{"compound": "Nb3WO8", "space_group": "Pm-3m", "system": "under uniaxial strain of +2.4% in the [111] direction, other dimensions fixed", "method": "DFT-r2SCAN", "remark": "without LO-TO splitting", "highest zone-center phonon [cm-1]": 536}
{"compound": "BeCd3TeS3", "space_group": "R3m", "system": "on the lattice of BeHg3TeS3", "method": "HSE12", "remark": "without LO-TO splitting", "highest zone-center phonon [cm-1]": 444}
{"compound": "Au3Cu", "space_group": "I4/mmm", "system": "under biaxial strain of +1.2% in the (100) plane", "method": "DFT-PBEsol", "remark": "without LO-TO splitting", "highest zone-center phonon [cm-1]": 163}
{"compound": "Bi2FeInO6", "space_group": "R3", "method": "r2SCAN+U", "remark": "without LO-TO splitting", "highest zone-center phonon [cm-1]": 636}